DFT results

formula; symmetry; case; functional; remark; effective mass of electrons [m₀]
terbium gold antimonide Tb3Au3Sb4; I-43d, No. 220; -; r2SCAN meta-GGA; -; 0.29
C12H12N2O2; P21/c, No. 14; -; r²SCAN+rVV10; -; 1.70
K2TiOS2; C2/c, No. 15; -; r2SCAN meta-GGA; -; 1.70
calcium tin selenide Ca2SnSe4; Pnma, No. 62; -; r²SCAN+rVV10; -; 1.00
cesium silver manganese chloride Cs2Ag2MnCl6; C2/m, No. 12; -; r²SCAN+U+rVV10; -; 0.43
potassium sodium chromium chloride K2NaCrCl6; Fm-3m, No. 225; -; r²SCAN+U+rVV10; -; 1.70
aluminum titanium oxide Al2Ti2O7; C2/c, No. 15; uniaxially strained by +0.75% along [001]; DFT (PBEsol); -; 2.43
potassium silver cadmium bromide K2AgCdBr5; Cmc21, No. 36; -; r²SCAN+rVV10; -; 0.38
CaMnO2Cl; C2/m, No. 12; -; r²SCAN+U; -; 1.20
cubic potassium hexabromotellurate; Fm-3m, No. 225; -; r²SCAN+rVV10; -; 0.38
barium calcium hafnium oxide Ba3CaHf2O8; P-3m1, No. 164; -; DFT-LDA; -; 0.41
C20H13Br2Sb; P-1; -; optB86b-vdW; doubtful; 4.50